We ran r2SCAN on CsNaAu2 (space group Pnma) and found that its unit cell volume is 515.4 Å³ and its number of formula units Z is 4.

When TiNbC₂ (space group P4/mmm) is calculated with PET-MAD-S 1.6 (machine-learned potential), the unit cell volume is 43.11 Å³ and the number of atoms in the cell is 4.

We ran r²SCAN+rVV10 on Pd2NiIn4 (space group R-3m) and found that its unit cell volume (hexagonal axes) is 417.7 Å³ and its number of atoms in the cell is 21.

We ran PBE on KScZr₂O₆ (space group Amm2) and found that its unit cell volume is 288.5 Å³ and its number of formula units Z is 2.

When Al₃SbAs₂ (space group P3m1) is calculated with PET-OMAD-S (machine-learned potential), the unit cell volume is 149.2 Å³ and the number of formula units Z is 1.

When H₂MgF₄ (space group C2/m) is calculated with rev-vdW-DF2, the unit cell volume (14 atoms) is 128.2 Å³ and the volume per atom is 9.158 Å³.

When Ni₂Ta₄S₇O₅ (space group Amm2) is calculated with MACE-MPA-0 (machine-learned potential), the unit cell volume is 722.4 Å³ and the number of atoms in the cell is 36.

When Li2FeNi3O8 (space group R-3m) is calculated with PBEsol (remark: doubtful), the unit cell volume (hexagonal axes, 42 atoms) is 382.9 Å³ and the volume per atom is 9.117 Å³.

When A15 Mo3Si (space group Pm-3n) is calculated with PBE, the unit cell volume is 118.1 Å³ and the number of atoms in the cell is 8.

When HgZnS₂ (space group P3m1) is calculated with r2SCAN, the unit cell volume (20 atoms) is 453.5 Å³.

When C₆H₆N₂O₂S (space group P2₁/c) is calculated with r²SCAN+rVV10, the unit cell volume (Z = 4) is 680.7 Å³ and the volume per atom is 10.01 Å³.

We ran r2SCAN on Nb5Sb (space group Cmmm) and found that its unit cell volume is 221.4 Å³, its number of atoms in the cell is 12 and its volume per atom is 18.45 Å³.

When YThSbTe (space group P4/mmm) is calculated with r2SCAN, the unit cell volume (4 atoms) is 124.2 Å³.

When delafossite YCuO2 (space group R-3m) is calculated with PBE+U, the unit cell volume (hexagonal axes, Z = 3) is 189.4 Å³.

When SrIrIn (space group Pnma) is calculated with r2SCAN, the unit cell volume is 285.6 Å³, the number of formula units Z is 4 and the volume per atom is 23.80 Å³.

We ran AM05 on KLi2CuO2 (space group I4mm) and found that its unit cell volume (Z = 2) is 159.2 Å³.

We ran SevenNet-l3i5 (machine-learned potential) on HfPtCu₂ (space group P4/mmm) and found that its unit cell volume (Z = 1) is 60.34 Å³.

When SrScN₂ (space group R3̄m) is calculated with r2SCAN, the unit cell volume (hexagonal axes, Z = 3) is 174.1 Å³.

We ran r2SCAN on Ca₂NiIrSb₂ (space group Ibam) and found that its unit cell volume (24 atoms) is 535.7 Å³.

We ran HSE06 on MgCd₃S₃Se (space group Cm) and found that its unit cell volume is 409.8 Å³ and its number of formula units Z is 2.

When In4AlSb5 (space group I-4) is calculated with PET-OMat-S (machine-learned potential), the unit cell volume is 703.2 Å³ and the number of formula units Z is 2.

When Pd (space group Fm-3m) is calculated with LDA, the unit cell volume is 56.30 Å³ and the number of atoms in the cell is 4.

We ran r2SCAN on LaBiTe (space group P4/nmm) and found that its unit cell volume (6 atoms) is 198.6 Å³ and its volume per atom is 33.10 Å³.

When SrLaPt₂Zn₂ (space group P3̄m1) is calculated with PBEsol, the unit cell volume is 133.7 Å³ and the number of atoms in the cell is 6.

We ran HSE06 on Rb₃La(O₂)₃ (space group P6̄2m) and found that its unit cell volume (10 atoms) is 230.5 Å³.

We ran r2SCAN on Ti₅Co₄Al (space group P4/mmm) (remark: doubtful: it relaxed to a cell whose proportions differ from the given one's by over 8%) and found that its unit cell volume (Z = 1) is 138.9 Å³ and its volume per atom is 13.89 Å³.

When K₃(B₁₂H₁₂)I (space group R3̄m) is calculated with r2SCAN, the unit cell volume (hexagonal axes) is 1007 Å³ and the number of formula units Z is 3.

When VTa₂N₃ (space group R32) is calculated with MS-PBEl, the unit cell volume (hexagonal axes) is 182.1 Å³ and the number of atoms in the cell is 18.

When YMgCu₄ (space group F4̄3m) is calculated with r2SCAN, the unit cell volume is 368.4 Å³ and the number of formula units Z is 4.

We ran r2SCAN on Hf₄CoP (space group P4/mcc) and found that its unit cell volume (Z = 2) is 213.8 Å³.

We ran PBEsol on FeRhPt (space group I4mm) (remark: not the ground state) and found that its unit cell volume (Z = 2) is 79.92 Å³ and its volume per atom is 13.32 Å³.

We ran r²SCAN+rVV10 on Ag5Br4F2 (space group C2/m) and found that its unit cell volume (Z = 2) is 500.9 Å³.